First-principles data

formula  symmetry  method  result
AgInSn  P42/mmc, No. 131  r²SCAN+D3(BJ)+SOC  volume of the unit cell 144.9 Å³; number of atoms in the cell 6
InGaZnO4  R3m  GGA-PBEsol  cell volume (hexagonal axes, Z = 3) 245.9 Å³
Y2O3  P21/m  GGA-PBE  volume of the conventional unit cell (Z = 4) 278.6 Å³
RuCuP  F-43m, No. 216  SOGGA  unit cell volume 157.1 Å³; number of atoms in the cell 12; volume per atom 13.09 Å³
θ-Ni2Si  P63/mmc, No. 194  GGA-PBEsol  cell volume V (6 atoms) 63.75 Å³; volume per atom 10.62 Å³
Na2HgSI2  Cmcm  r²SCAN+rVV10  volume of the conventional unit cell 752.2 Å³; number of atoms in the cell 24
LaPO4  P21/c, No. 14  GGA-PBEsol  conventional cell volume 303.8 Å³; number of formula units Z 4; volume per atom 12.66 Å³
Pb4CdSe3Te2  R-3m, No. 166  HSE  cell volume (hexagonal axes, 30 atoms) 898.1 Å³
Rb2CuMnCl6  P-3m1, No. 164  r²SCAN  volume of the conventional unit cell 255.6 Å³; number of formula units Z 1
YOs2GeAs  I4mm, No. 107  GGA-PBEsol  unit cell volume 174.2 Å³; number of formula units Z 2
K5CuO2Te  P4/mmm, No. 123  r²SCAN  conventional cell volume 258.9 Å³; number of formula units Z 1
Pb4SnS5  R-3m, No. 166  PET-OMat-S (machine-learned potential)  cell volume V (hexagonal axes, 30 atoms) 798.6 Å³
VWSi4  Cmmm, No. 65  PET-OMat-S (machine-learned potential)  conventional cell volume (12 atoms) 160.1 Å³; volume per atom 13.34 Å³
FeCo7  P4/mmm, No. 123  GGA-PBEsol  unit cell volume (8 atoms) 83.82 Å³
Sr3CaZn2  P4/mmm, No. 123  BEEF-vdW  conventional cell volume 220.1 Å³; number of formula units Z 1; volume per atom 36.68 Å³
CoPt3Cu5  Fmm2  EAM (force field)  volume of the conventional unit cell 437.2 Å³; number of atoms in the cell 36